Compound	Symmetry	System	Functional	Remark	Result
Nd2TeS2	P-3m1, no. 164	T = 600 K	r2SCAN+rVV10	-	cubic forces at classical thermal displacements percent of harmonic 27; four phonon percent of heat carrying phonons scattering 17; tunnelling percent of conductivity 5
ThBa3Se7	Imm2, no. 44	-	r2SCAN+rVV10	-	vibrational free energy (50 K) 20 meV/atom; vibrational free energy (100 K) 13 meV/atom; vibrational free energy (200 K) -15 meV/atom; vibrational free energy (298 K) -54 meV/atom; vibrational free energy (600 K) -220 meV/atom; vibrational free energy (1000 K) -499 meV/atom
La2CuGa4Al3	P-4m2	-	DFT-r2SCAN	-	width of hyperbolic range 0.00 eV; mean interband ε2 from 800 to 2500 nm 44
Ga2Pt2ScIn	P-3m1, no. 164	at a pressure of 7.5 GPa	BLYP	-	density of states within about 0.2 eV of the Fermi level 0.443 states/eV per atom
perovskite LuGaO3	Pnma	-	Boltzmann equation in r2SCAN	-	share of the lattice thermal conductivity that is tunnelling between modes at 300 K by the Boltzmann equation in r2SCAN 8.45 %; ratio of the best direction's lattice thermal conductivity to the worst's at 300 K by the Boltzmann equation in r2SCAN 1.12; lattice thermal conductivity in its worst direction at 300 K by the Boltzmann equation in r2SCAN 5.76 W/(m K); mean width of the phonons, as a share of their frequency, at 300 K by the Boltzmann equation in r2SCAN 2.32 %; mean lattice thermal conductivity in r2SCAN at 300 K 6.1 W/(m K)
Al3In4P6As	Cm, no. 8	-	DFT-HSE06	-	calculated band gap 2.2 eV
Ga2O3 glass	-	Cl atom occupying an O site (Cl_O), site average at EF = Ev, μ values from the Cl2 and O2 molecules	DFT-r2SCAN	the same calculation in HSE06 failed its lab check; a learned potential made the glass	formation energy (charge +1) 0.37 eV; formation energy (charge -1) 6.24 eV
Ba3GeTe4	Pmn21	-	r2SCAN+rVV10	-	energy above hull 91 meV/atom; cohesive energy 4.12 eV/atom; density 5.04 g/cm³; formation energy with spin-orbit coupling -1.521 eV/atom
IrRbCs2O6	Fm-3m, no. 225	-	DFT-r2SCAN	-	electron density of states mass 2.8 m_e; effective density of conduction states at 300 K 1.2e+20 per cm³; distance to the next conduction band 0.31 eV; hole mass 9.5 m_e; hole density of states mass 23 m_e; effective density of valence states at 300 K 2.8e+21 per cm³
PbLi2SiSe4	Cm, no. 8	-	DFT-HSE06	-	calculated band gap 2.4 eV
V2Pt3S8(110) slab	Pbam, no. 55	outermost layer Pt, subsurface S, S and V	DFT-r2SCAN	-	empty surface states below conduction bottom 0.19 eV; tensile surface stress averaged over directions 0.1 N/m
K4FeO4	P-1	-	DFT-HSE06	-	calculated band gap 2.6 eV
Ca2SeS(10-14) slab	R-3m, no. 166	outermost layer Ca2SeS, subsurface Ca2SeS	DFT-r2SCAN	-	tensile surface stress averaged over directions 1.1 N/m
Pt3Ni	R-3m, no. 166	-	DFT-r2SCAN	-	resistivity times mean free path along worst axis 16.1 ×10⁻¹⁶ Ω m²; spin polarisation of current 3 %
InCuBaSe3	Cmcm, no. 63	-	r2SCAN+rVV10	-	formation energy -1.1 eV/atom
In2Al2N3As	Cmm2	-	DFT-HSE06	-	lowest optical phonon at the zone centre (negative if imaginary) 90.54 cm⁻¹
SnMgAg2Se4	I-4, no. 82	Sn vacancy (V_Sn), defect formation energy minimized over growth conditions	r2SCAN+rVV10 with HSE06 band edges	further charges may be stable	formation energy with Fermi level in mid gap 2.78 eV
CdMg2N2(110) slab	I4/mmm, no. 139	film 8.8 angstroms in thickness	DFT-HSE06	-	surface electron affinity 3.3 eV
SrCaNiP2O8(001) slab	P-1, no. 2	outermost layer Ni, subsurface O	r2SCAN+U	-	empty surface states below conduction bottom 0.28 eV; tensile surface stress averaged over directions 1.5 N/m
ZrNpSr2S6	P21/c, no. 14	-	r2SCAN+rVV10	-	mean Bader charge (Sr) 1.56 e; mean Bader charge (Np) 2.03 e; mean Bader charge (Zr) 2.22 e; mean Bader charge (S) -1.23 e
CoCr3Te8	C2/m, no. 12	2D sheet, 2 ML	r2SCAN+rVV10	-	work function 5.3 eV
Mn2Ac2RaO7	I4/mmm, no. 139	-	DFT-HSE06	-	sizes of the largest moments within atomic spheres (Mn) 3.57 μB
AlNbTi2C2	P63mc, no. 186	-	rev-vdW-DF2	-	formation energy -0.8 eV/atom
TlNaK2O3(010) slab	P21/c, no. 14	outermost layer K, subsurface K and NaTlO, from the bulk band edges	DFT-HSE06	-	surface electron affinity 2.1 eV
Al2Te5	C2/m, no. 12	-	r2SCAN+rVV10	-	bulk modulus 20 GPa
PtNi3Zr4	Pmm2, no. 25	-	DFT-r2SCAN	-	mean interband ε2 from 800 to 2500 nm 44
SnAl4Cu15	P4/mmm, no. 123	-	DFT-r2SCAN	-	absorption of a small sphere in water (400 to 700 nm) 23 μm²/μm³; absorption of a small sphere in water (700 to 1350 nm) 2.0 μm²/μm³
HgCu2SiSe4	I-42m, no. 121	-	DFT-HSE06	-	calculated band gap 1.0 eV
WCoGdNaO6	P21, no. 4	-	r2SCAN+U	-	energy above hull 0.0 meV/atom; density 7.39 g/cm³
EuHF10B2	P21/m, no. 11	-	DFT-r2SCAN	-	formation energy -3.1 eV/atom
GdKCs2I6	Fm-3m, no. 225	-	r2SCAN+rVV10 shifted to the HSE06 gap	-	onset of direct absorption at 10 per μm 5.15 eV; direct absorption at 589 nm 0.00 per μm; efficiency of an ideal solar cell 0.5 μm thick by direct absorption 0.0 %
CuPS	Pnma, no. 62	-	PET-MAD-S 1.6 (machine-learned potential)	-	formation energy -0.3 eV/atom